Simulation summary

| Formula | Space group | Theory | ΔE_hull [meV atom⁻¹] | Cohesion energy [eV atom⁻¹] | N(EF) [per eV per atom] | Bare Sommerfeld coefficient [mJ/(mol K²)] | Mass per unit volume [g/cm3] | Energy of formation including the spin-orbit interaction [eV atom⁻¹] |
|---|---|---|---|---|---|---|---|---|
| LiPa₉O₂₀ | P1̄, no. 2 | DFT-r2SCAN | 0.0 | 7.66 | 0.37 | 26.4 | 9.94 | -3.820 |